First-principles data

Compound	Space group	Case	Method	Remark	Result	observed
SrSb2F12	C2	-	r2SCAN+rVV10	-	elastic stiffness C46 -4.8 GPa	-
ordered Hg0.2Cd0.8Se	R3m	-	r2SCAN+rVV10 and r2SCAN	signs depend on the cell's orientation	piezoelectric strain tensor component d15 -6.2 pC/N; piezoelectric strain tensor component d22 -5.2 pC/N; piezoelectric strain tensor component d31 -3.2 pC/N; piezoelectric strain tensor component d33 6.5 pC/N	-
ScNa3As2Se6	C2/m	-	r2SCAN shifted to the HSE06 gap	-	index of refraction at 589 nm for light polarized perpendicular to the ab-plane 3.21; refractive index n_b at 589 nm 4.51; refractive index n_a at 589 nm 4.51	-
monoclinic La2Si2O7(011)/tetragonal BiOF(001) stack	-	-	r2SCAN+rVV10	-	ideal work of separation 0.58 J/m^2; smallest cross-interface atomic separation 2.54 angstrom; interfacial dipole -0.88 eV	-
Zn3CuO4	P-43m	-	PBEsol+SOC	-	net magnetization 0.12 μ_B/atom	-
Cu2Se3O6	P-1	-	r2SCAN+rVV10	-	conduction-band effective mass at 4° to the b direction 1.6 m_e; electron eff. mass (16° off the (100) normal) 14 m_e; electron effective mass in a direction tilted 14 degrees from the perpendicular to the ab plane 27 m_e	-
silver gold aluminum sulfide AgAuAl2S4	P3m1	superlattice with a 3 + 3 repeat	TPSS	-	calculated VBM–CBM gap 1.26 eV	-
hafnium oxide (HfO2)	Pbcn	-	r2SCAN+rVV10	-	formation energy per atom -3.83 eV/atom	HfO2 (phase not stated): formation enthalpy = -1110 kJ/mol
intermetallic Ta5Cr	Cmmm	-	optPBE-vdW	-	near-Fermi-level density of states (DOS, window half-width ≈ 0.4 eV) 1.185 states/eV per atom	-
calcium indium chloride Ca3In2Cl8	C2/m	-	r2SCAN+rVV10	-	effective mass of electrons along the crystallographic b axis 2.0 m_e; electron effective mass in a direction tilted 5 degrees from the c axis 2.0 m_e; electron eff. mass (5° off the (100) normal) 4.2 m_e	-
Ag2HfF6	P21/c	-	r2SCAN	-	modulus of hydrostatic compression 15.6 GPa	-
strontium iron aluminum oxide Sr2FeAlO6	Fm-3m	-	r2SCAN	-	crystallographic density D_x 5.48 g/cm3; cohesive energy (E_coh) 5.50 eV/atom	-
filled skutterudite Fe4SrSb12	-	-	r2SCAN	-	electronic density of states at the Fermi level N(E_F) 0.28 per eV per atom	-
intermetallic BaHfAu2Ga2	P-6m2	-	r2SCAN	-	wavelength at the reflectance minimum 570 nm; reflectance at the local minimum of the reflection spectrum 43 %	-
I-42m Cu2ZnGeSe4(001) on P-3m1 CaMg2Bi2(0001)	-	-	r2SCAN+rVV10	-	ideal work of separation 0.77 J/m^2; smallest cross-interface atomic separation 2.59 angstrom	-
Ag2GeTeO6	R3	-	r2SCAN	-	energy above the convex hull 0.0 meV atom⁻¹; cohesive energy (E_coh) 3.92 eV/atom; crystallographic density D_x 6.60 g/cm3; spin-orbit-corrected formation energy per atom -1.019 eV/atom	-